DFT results

Ba3Sr2Ca [#65] by r²SCAN → unit cell volume 690.9 Å³, number of atoms in the cell 12, volume per atom 57.58 Å³
LiBa6Sc [P-6m2] by PBE → unit cell volume 409.2 Å³, number of atoms in the cell 8
Ba2ThAg2Se5 [#12] by PBEsol → conventional cell volume (Z = 2) 553.1 Å³
Mg2SiGeSb4 [I-4] by HSE06 → unit cell volume (16 atoms) 490.5 Å³
MgCdZn3S5 [#160] by PBEsol → volume of the unit cell (hexagonal axes) 627.4 Å³, number of formula units Z 3
KS (dipotassium disulfide) [#225] by r²SCAN → unit cell volume 262.1 Å³, number of atoms in the cell 8
Al4AsN3 [#215] by PBE → unit cell volume 106.5 Å³, number of formula units Z 1
SrGe8O2 [#164] by HSE06 → unit cell volume (Z = 1) 230.1 Å³
AsGa3N4 [#160] by r2SCAN+D3(BJ)-ATM → unit cell volume (hexagonal axes) 297.6 Å³, number of formula units Z 3
ordered Hf0.5Zr0.5S2 [#12] by PBE+D3(BJ) → unit cell volume 259.8 Å³, number of atoms in the cell 12
Zr3In2Al [#123] by r²SCAN → cell volume V 126.2 Å³, number of atoms in the cell 6, volume per atom 21.04 Å³
B4PN3 [#215] by PBEsol → conventional cell volume 58.14 Å³, number of atoms in the cell 8